According to G0W0 from r2SCAN, Nb$_5$Se$_4$ (I4/m) has a G0W0 band narrowing at the Fermi level (r2SCAN starting point) of 2 %, a r2SCAN+G0W0 occupied QP bandwidth of 7.73 eV and a Z(E$_F$) from r2SCAN-based G0W0 of 0.713.
According to G0W0 from r2SCAN, CaIn5O8 (R-3m) has a G0W0 band narrowing at the Fermi level (r2SCAN starting point) of -6 %, a r2SCAN+G0W0 occupied QP bandwidth of 2.68 eV and a Z(E$_F$) from r2SCAN-based G0W0 of 0.642.
According to G0W0 from r2SCAN, Ba$_2$BiF$_2$ (I4/mmm) has a G0W0 band narrowing at the Fermi level (r2SCAN starting point) of -1 %, a r2SCAN+G0W0 occupied QP bandwidth of 2.21 eV and a Z(E$_F$) from r2SCAN-based G0W0 of 0.66.